First-principles data

Ge/Hg$_{0.125}$Zn$_{0.875}$S$_{0.0625}$Se$_{0.9375}$ interface on a (110) Ge substrate | HSE06 + SOC | valence band offset of Ge with respect to Hg$_{0.125}$Zn$_{0.875}$S$_{0.0625}$Se$_{0.9375}$: 1.29 eV | calculated energy gap of Ge: 0.716 eV | calculated energy gap of Hg$_{0.125}$Zn$_{0.875}$S$_{0.0625}$Se$_{0.9375}$: 1.88 eV
CoCrP2 [P21/m], (001) surface, 17.3 Å film | r2SCAN (remark: doubtful: the cells may be in different spin or electronic states, so their differences needn't come from the stated change) | specific surface energy: 2.0 J/m2
aluminum arsenite [R$\bar{3}$, No. 148], (0001) surface | r2SCAN+D4 | specific surface energy: 0.1 J/m2
Gd1 La1 N2 [R$\bar{3}$m, No. 166] | r2SCAN | largest sphere-integrated spin magnetic moment: 6.93 μ_B
NiPd2Zn3 [P4/mmm], (100) surface, ending in half a plane of Zn over NiPd2 | r2SCAN | outward displacement of the outermost Zn atoms relative to the slab centre: -0.14 angstrom
Al1 Mn6 V5 [Immm, No. 71] | r2SCAN | cell volume per atom: 13 Å³/atom
Au1 Ba1 Pt1 Sb2 [P2$_{1}$/m, No. 11] | r2SCAN+rVV10 | reflectance dip wavelength: 610 nm | dip reflectance: 41 %
TaCuGe2 [P4/mmm] | PET-OMAD-S (machine-learned potential) | compression modulus: 145 GPa
Nb2 Re2 S5 Te3 [P3m1, No. 156], +2% (0001) biaxial strain | r2SCAN+D3(BJ) | cell volume per atom: 21 Å³/atom
Cs3 I4 N1 O3 Zn1 [Pnma, No. 62] | r2SCAN+rVV10 | calculated smallest direct band-gap energy E$_{g}$,dir: 3.63 eV | calculated band-gap energy (incl. SOC): 3.37 eV
Ge9 Pb7 [P3m1, No. 156] | HSE06 | lowest zone-center optical phonon frequency (negative if imaginary): 15.14 cm^-1
Ba3 Na1 O6 Ta1 [R$\bar{3}$c, No. 167], conduction-band electrons | HSE06 + SOC | maximum S²σ/τ at room temperature: 14 ×10¹⁰ W/(m K² s) | maximum S²σ/τ at 600 K: 27 ×10¹⁰ W/(m K² s) | maximum S²σ/τ at 900 K: 32 ×10¹⁰ W/(m K² s)